Simulation summary

- orthorhombic BiMo2F11 (space group Ibam): r2SCAN+U (remark: has imaginary modes) phonon ω_min (imaginary modes negative) -40 cm-1, frequency of the highest phonon mode 656 cm-1
- tetragonal Ca(PF6)2 (calcium hexafluorophosphate) (space group P-4m2): r2SCAN+rVV10 (remark: has imaginary modes) phonon ω_min (imaginary modes negative) -56 cm-1, frequency of the highest phonon mode 978 cm-1, highest long-wavelength LO phonon frequency ωLO 978 cm-1
- triclinic VS2F5 (space group P1): r2SCAN+U+rVV10 (remark: has imaginary modes) phonon ω_min (imaginary modes negative) -156 cm-1
- YRhIn (space group P-62m): DFT-r2SCAN (remark: has imaginary modes) phonon ω_min (imaginary modes negative) -21 cm-1, frequency of the highest phonon mode 197 cm-1
- triclinic MnGeO (space group P1): DFT-r2SCAN (remark: has imaginary modes) phonon ω_min (imaginary modes negative) -42 cm-1, frequency of the highest phonon mode 509 cm-1
- rhombohedral Ba2NiTe3O12 (space group R-3m): r2SCAN+U (remark: has imaginary modes) phonon ω_min (imaginary modes negative) -99 cm-1, frequency of the highest phonon mode 831 cm-1
- monoclinic BaYAlS4 (space group P2_1/m): r2SCAN+rVV10 (remark: has imaginary modes) phonon ω_min (imaginary modes negative) -76 cm-1, frequency of the highest phonon mode 529 cm-1, highest long-wavelength LO phonon frequency ωLO 529 cm-1
- tetragonal LaAgF4 (space group P4/mmm): DFT-r2SCAN (remark: has imaginary modes) phonon ω_min (imaginary modes negative) -24 cm-1, frequency of the highest phonon mode 421 cm-1, highest long-wavelength LO phonon frequency ωLO 404 cm-1
- orthorhombic Sb2SeS2 (space group Pnma): r2SCAN+rVV10 (remark: has imaginary modes) phonon ω_min (imaginary modes negative) -111 cm-1, frequency of the highest phonon mode 308 cm-1
- orthorhombic Sr3LaZnRuO8 (space group Amm2): DFT-r2SCAN (remark: has imaginary modes) phonon ω_min (imaginary modes negative) -111 cm-1, frequency of the highest phonon mode 773 cm-1
- monoclinic In2CrZr2Se6 (space group C2/m): r2SCAN+rVV10 (remark: has imaginary modes) phonon ω_min (imaginary modes negative) -32 cm-1
- Ta2MoSeS5 (space group Cm): r2SCAN+rVV10 (remark: has imaginary modes) phonon ω_min (imaginary modes negative) -79 cm-1, frequency of the highest phonon mode 395 cm-1
- orthorhombic La3TaO7 (space group Cmmm): DFT-r2SCAN (remark: has imaginary modes) phonon ω_min (imaginary modes negative) -114 cm-1, frequency of the highest phonon mode 881 cm-1
- Sr3CoPtO6 (space group C2/c): r2SCAN+U (remark: has imaginary modes) phonon ω_min (imaginary modes negative) -94 cm-1, frequency of the highest phonon mode 641 cm-1
- tetragonal KNaWO2F4 (space group P4/nmm): DFT-r2SCAN (remark: has imaginary modes) phonon ω_min (imaginary modes negative) -41 cm-1, frequency of the highest phonon mode 965 cm-1, highest long-wavelength LO phonon frequency ωLO 965 cm-1
- triclinic La2FePtO6 (space group P-1): r2SCAN+U (remark: has imaginary modes) phonon ω_min (imaginary modes negative) -67 cm-1, frequency of the highest phonon mode 684 cm-1, highest long-wavelength LO phonon frequency ωLO 674 cm-1
- orthorhombic Zr2Sb2S7 (space group Imm2): r2SCAN+rVV10 (remark: has imaginary modes) phonon ω_min (imaginary modes negative) -60 cm-1, frequency of the highest phonon mode 389 cm-1, highest long-wavelength LO phonon frequency ωLO 389 cm-1
- cubic BaAu2F12 (space group P-43m): DFT-r2SCAN (remark: has imaginary modes) phonon ω_min (imaginary modes negative) -55 cm-1, frequency of the highest phonon mode 681 cm-1
- rhombohedral CoZrF6 (cobalt zirconium hexafluoride) (space group R-3m): r2SCAN+U (remark: has imaginary modes) phonon ω_min (imaginary modes negative) -28 cm-1, frequency of the highest phonon mode 660 cm-1
- monoclinic CuSbBO5 (space group C2/c): DFT-r2SCAN (remark: has imaginary modes) phonon ω_min (imaginary modes negative) -142 cm-1, frequency of the highest phonon mode 1108 cm-1, highest long-wavelength LO phonon frequency ωLO 1108 cm-1
- orthorhombic Sr2SnS3 (space group Immm): r2SCAN+rVV10 (remark: has imaginary modes) phonon ω_min (imaginary modes negative) -134 cm-1, frequency of the highest phonon mode 285 cm-1, highest long-wavelength LO phonon frequency ωLO 285 cm-1
- cubic Zn3Sb4O6F6 (space group I-43m): DFT-r2SCAN (remark: has imaginary modes) phonon ω_min (imaginary modes negative) -41 cm-1, frequency of the highest phonon mode 771 cm-1, highest long-wavelength LO phonon frequency ωLO 771 cm-1
- BiRuF6 (space group R-3): DFT-r2SCAN (remark: has imaginary modes) phonon ω_min (imaginary modes negative) -37 cm-1, frequency of the highest phonon mode 579 cm-1, highest long-wavelength LO phonon frequency ωLO 572 cm-1
- orthorhombic Sr(NO3)2 (strontium dinitrate) (space group Fdd2): DFT-r2SCAN (remark: has imaginary modes) phonon ω_min (imaginary modes negative) -18 cm-1, frequency of the highest phonon mode 1547 cm-1, highest long-wavelength LO phonon frequency ωLO 1547 cm-1